First-principles data

We ran HSE on BiCd2InO6 (R3) and found that its computed lowest direct bandgap is 1.64 eV, its computed fundamental gap including spin–orbit effects is 1.64 eV and its computed direct band gap with SOC is 1.64 eV. We ran r²SCAN on the (01-12) face of Mg2Ni3Pt (R-3m, no. 166) and found that its electron work function is 4.12 eV. When Cd2Cs3O6Pa (P-3m1, no. 164) is calculated with HSE, the computed lowest direct bandgap is 3.25 eV, the computed fundamental gap including spin–orbit effects is 2.76 eV and the computed direct band gap with SOC is 3.25 eV. When rhenium dinitride (P2_1/c, no. 14) is calculated with r²SCAN, the interband part of Im ε(ω) at a photon energy of 3 eV is 16 and the interband part of Im ε(ω) at a photon energy of 5 eV is 14. When electrons in CuIn2AsS2 (I-4m2) is calculated with r²SCAN + SOC (remark: The undoped crystal's own electrons and holes change the coefficient by 10 μV/K or more up to 10¹⁸ per cm³ at 300 K, up to 10¹⁹ at 600 K and up to 10¹⁹ at 900 K, and the second set's often at heavier doping and lower temperature too. Those values hang on the overlap, and on giving electrons and holes the same relaxation time. r2SCAN can close a real gap), the S (300 K, doping 1e+19 cm⁻³) is -55 μV K⁻¹. We ran r²SCAN on NpO5Tl4 (I4/m, no. 87) and found that its formation energy is -1.72 eV atom⁻¹. When FePd2Pt3 (Cmmm, no. 65) is calculated with r²SCAN, the N(EF) with SOC is 0.69 per eV per atom. When La2Co2In2C (C2/m) is calculated with r²SCAN, the dNN(Co–C) is 1.72 Å, the dNN(Co–In) is 2.57 Å and the dNN(La–C) is 2.80 Å. When N on Te's site in BaMgTe2 (Pnma) (site 4c at 0.13 0.25 0.75) is calculated with r²SCAN+rVV10 with HSE06 band edges, the N_unpaired (q = +1) is 0.00, the N_unpaired (q = 0) is 1 and the N_unpaired (q = -1) is 0.00. When ordered Mg0.25Cd0.5Zn0.25S0.75Te0.25 (Pm, no. 6) is calculated with HSEsol, the computed band gap Eg is 2.05 eV. We ran r²SCAN on PSc2Te (R3m, no. 160) and found that its optical reflectivity R at 450 nm is 40 %, its optical reflectivity R at 550 nm is 38 %, its optical reflectivity R at 633 nm is 37 % and its optical reflectivity R at 650 nm is 39 %. When CrNa3S6Ti2 (C2/m, no. 12) is calculated with HSE, the computed band gap Eg is 1.22 eV.